We ran r2SCAN on Lu3YO6 [Ia-3] and found that its total spin moment is 0.00 μB/formula unit. We ran r2SCAN on Zr5Mn4Ir [P4/mmm] and found that its total spin moment is 0.00 μB/formula unit. When VOF₂ [No. 129] is calculated with r2SCAN+U, the total spin moment is 0.00 μB/formula unit. When TiMo₂NbCo₈ [No. 156] is calculated with PBEsol (remark: doubtful; another spin order may be lower), the total spin moment is 1.1 μB/formula unit. We ran r2SCAN on Zr3Mo2Al3B [P-62m] and found that its total spin moment is 0.00 μB/formula unit. We ran r2SCAN+U on CaV₂O₄ [No. 160] and found that its total spin moment is 0.00 μB/formula unit. We ran r2SCAN+rVV10 on GdYH₂I₄ [No. 187] and found that its total spin moment is 0.00 μB/formula unit. When Ta₂Ti₂CN₃ [No. 156] is calculated with PBEsol (remark: another spin order may be lower), the total spin moment is 0.75 μB/formula unit.